Simulation summary

- Ba2Sr2Mn2Fe2O9 in P4/mmm: r²SCAN cell volume V 234.3 Å³, number of formula units Z 1
- cotunnite (lead dichloride) in #62: SCAN cell volume V (12 atoms) 316.8 Å³, volume per atom 26.40 Å³
- Ga2SrZn in #63: GGA-PBEsol cell volume V (16 atoms) 330.4 Å³
- Ga2O3 (gallia) in #9: r²SCAN cell volume V 277.0 Å³, number of formula units Z 4
- AlGa3P2Sb2 in #35: r²SCAN+rVV10 cell volume V 387.0 Å³, number of atoms in the cell 16, volume per atom 24.19 Å³
- SrGa2P2 in P63/mmc: r²SCAN cell volume V (10 atoms) 223.6 Å³, volume per atom 22.36 Å³
- Pd (palladium) in #139: GGA-PBE cell volume V 31.23 Å³, number of atoms in the cell 2
- Li2GeF6 (lithium hexafluorogermanate) in #150: r²SCAN cell volume V (Z = 3) 277.1 Å³
- Ga2LaNi in #65: LAK cell volume V (16 atoms) 331.6 Å³, volume per atom 20.72 Å³
- C2Ge2HfSi3 in #156: GGA-PBEsol cell volume V 118.5 Å³, number of formula units Z 1
- AsNbRu in #216: OFR2 cell volume V 206.9 Å³, number of atoms in the cell 12, volume per atom 17.24 Å³
- MnO7SbSm2 in #74: PBE+U cell volume V (Z = 4) 574.2 Å³